DFT results

crystal, space group, functional, result
Pt6Rh5Mn, Immm, r²SCAN, manganese 3d density of states at the Fermi energy per eV per manganese atom 0.34; rhodium 4d density of states at the Fermi energy per eV per rhodium atom 1.49; platinum 5d density of states at the Fermi energy per eV per platinum atom 0.94
C16H16Cl2N4O6, P-1, r2SCAN+rVV10, principal EFG component Vzz at the Cl site 3.88 ×10²¹ V/m²; EFG asymmetry parameter η at the Cl site 0.66; magnitude of the Cl quadrupole coupling constant 7.67 MHz; highest ν_NQR(Cl) 4.10 MHz